r²SCAN gives Ca₂Ni₅Zn₅ (space group Pmmm, orthorhombic) a bulk modulus K of 107 GPa. r2SCAN shifted to the HSE06 gap predicts that KBa₃BiO₆ (space group R-3c, rhombohedral) has a refractive index in the long-wavelength limit of 1.97, a high-frequency dielectric constant of 3.86, a refractive index at 589 nm of 2.03, an optical birefringence (λ → ∞) of 0.014, a birefringence at 589 nm of 0.019 and an Abbe number of 21. HSE gives a (001)-oriented Ti₂Rh₃ surface (space group I4/mmm, tetragonal) (22.4 Å thick film) a calculated bandgap energy of 0.00 eV. r²SCAN predicts that Zr₉O₁₀ (space group Cm, monoclinic) has a formation energy from the elements of -3.00 eV atom⁻¹. r2SCAN+rVV10 predicts that BaRhBiSb (space group Cmcm, orthorhombic) has a plasma frequency of 3.06 eV, an rms electron group velocity at E_F of 4.66 ×10⁵ m/s, a λ × ρ_0 of 26.9 ×10⁻¹⁶ Ω m², a lowest Drude plasma frequency of 2.02 eV, a highest plasma frequency ω_p in any direction of 3.86 eV and a resistivity × MFP along the best axis of 18.5 ×10⁻¹⁶ Ω m². r²SCAN predicts that Ba2Sr3InAl5 (space group P-6m2) has an average Bader volume of Ba of 28.8 Å3, an average Bader volume of Sr of 24.7 Å3, an average Bader volume of In of 64.9 Å3 and an average Bader volume of Al of 28.9 Å3. HSE06 with spin–orbit coupling predicts that mobile electrons in Ca₂ZnO₃ (space group Cmc2₁, orthorhombic) has a Seebeck coefficient (1e+18 cm⁻³ doping, 600 K) of -471 uV/K, a Seebeck coefficient (1e+19 cm⁻³ doping, 600 K) of -277 uV/K and a Seebeck coefficient (1e+20 cm⁻³ doping, 600 K) of -108 uV/K. r²SCAN predicts that Ca₂RhZn₃ (space group R-3m, rhombohedral) has an electronic DOS at the Fermi energy of 0.56 per eV per atom. r2SCAN+U predicts that Rb₂KMoF₆ (space group Fm-3m, cubic) has a formation energy from the elements of -2.99 eV atom⁻¹. HISS predicts that a (100)-oriented BaMgAg₂In surface (space group I-4m2, tetragonal) (9.0 Å thick film) (remark: doubtful: it includes the strain energy of another functional's geometry) has an E_surf of 0.66 J/m^2. r2SCAN+U gives BaMoF₅ (space group P2₁2₁2₁, orthorhombic) an average Bader charge of Ba of 1.76 e, an average Bader charge of Mo of 2.15 e and an average Bader charge of F of -0.78 e. r2SCAN+rVV10 with HSE06 band edges predicts that cubic LuNiSb (110) covered by cubic potassium chloride (110), lattice match 2 has a valence band offset E_v(KCl) − E_v(LuNiSb) of -5.84 eV and a conduction band offset E_c(KCl) − E_c(LuNiSb) of 0.410 eV. r2SCAN and r2SCAN+rVV10 gives BaAgPS4 (space group I-4) a highest frozen-ion linear electro-optic coefficient of 4.48 pm/V. r²SCAN predicts that CuGe₃Se₄ (space group Pmn2₁, orthorhombic) has a ρλ along the worst axis of 741 ×10⁻¹⁶ Ω m². r²SCAN gives Ti₄SnGeN₂ (space group P-6m2, hexagonal) an electronic DOS at the Fermi energy of 0.62 per eV per atom. r²SCAN predicts that Pd₁₃Cu₂ (space group P-1, triclinic) (remark: metallic, and in good metals electrons carry most of the heat) has a bulk/shear modulus ratio of 3.35, a longitudinal acoustic velocity of 4.69 km s⁻¹, a v_t of 2.17 km s⁻¹, a Debye velocity of 2.44 km s⁻¹, a Debye temp. of 298 K and an amorphous limit of the lattice thermal conductivity of 0.84 W/m·K. r²SCAN predicts that Y-123 (yttrium barium copper oxide) has a bulk modulus K of 126 GPa. In the lab, Ba2YCu3O7 (Pmmm) shows a bulk modulus of 70.8 GPa (295 K, bulk YBCO with microcracks). r2SCAN+rVV10 shifted to the HSE06 gap predicts that KCu₂TcBr₈ (space group P-1, triclinic) has a refractive index n for 589 nm light polarised at 24° to the c axis of 1.86, a refractive index at 589 nm for light polarized at 31° to b of 2.09 and an index of refraction at 34° to the a-axis for a wavelength of 589 nm of 2.59. PET-OMat-S (machine-learned potential) predicts that Mn₃Ag₃O₄ (space group R-3m, rhombohedral) (remark: not the ground state) has a lowest ω_opt(Γ) (< 0 if imaginary) of -26.32 cm^-1. r2SCAN+rVV10 gives 193Ir Mössbauer spectroscopy of FeIrSb₆ (space group C2/m, monoclinic) a δ_IS (Ir, rel. to Ir metal) of -0.36 mm/s. r2SCAN+rVV10 gives cubic cadmium selenide (110) grown on cubic antiperovskite potassium auride oxide (110) a separation work of 0.273 J/m^2, a minimum interfacial distance of 3.23 Å and an interface dipole (ID) of 2.41 eV. r²SCAN predicts that NaPdZr₂F₁₁ (space group C2/m, monoclinic) has a net magnetic moment μ of 0.00 μB/atom. r²SCAN predicts that BaMg₂Zn (space group Cmcm, orthorhombic) has a width of the hyperbolic region of 0.00 eV and an average interband dielectric loss factor ε″ over the 800–2500 nm band of 33. r2SCAN+rVV10 gives a (20-1)-oriented CsCu₂Sc₃Te₆ surface (space group C2/m, monoclinic) (half a layer of Cs termination above Te) an E_surf of 0.37 J/m^2.